According to DFT-LDA, the cobalt nickel boride CoNiB [Fmmm, #69] (remark: other calculations of this phase find no net moment) has a total spin moment of 0.68 μB per formula unit.
According to r2SCAN meta-GGA, the scandium niobium carbide ScNb2C2 [R-3m, #166] has a total spin moment of 0.00 μB per formula unit.
At the optB88-vdW level, the barium molybdenum oxide Ba2Mo3O8 [C2/m, #12] (remark: another spin order may be lower) shows a total spin moment of 5.87 μB per formula unit.
At the revTPSS level, Ca5YPbCBiO [Pmmm, #47] shows a total spin moment of 0.00 μB per formula unit.
At the AM05 level, the Mn-Li compound MnLi5 [Cmmm, #65] (remark: not the ground state) shows a total spin moment of 4.17 μB per formula unit.
At the r2SCAN meta-GGA level, the scandium magnesium silicide Sc3MgSi [Cmce, #64] (remark: the magnetic order is undecided) shows a total spin moment of 0.00 μB per formula unit.
At the r2SCAN meta-GGA level, the Ti-V-Sn compound TiV2Sn [P42/mmc, #131] shows a total spin moment of 0.00 μB per formula unit.
According to r2SCAN meta-GGA, the lithium zinc oxide Li6ZnO4 [P42/nmc, #137] has a total spin moment of 0.00 μB per formula unit.
According to vdW-DF-cx, VSn3Se8 [P-3m1] (remark: another spin order may be lower) has a total spin moment of 1.19 μB per formula unit.
According to r2SCAN+rVV10, NiSi2S5 [P21, #4] has a total spin moment of 0.00 μB per formula unit.
At the PBE0 level, the strontium thorium fluoride Sr2ThF8 [I4/mmm, #139] shows a total spin moment of 0.00 μB per formula unit.
At the r2SCAN+rVV10 level, 4Hc-TaSe2 [P63mc] shows a total spin moment of 0.8 μB per formula unit.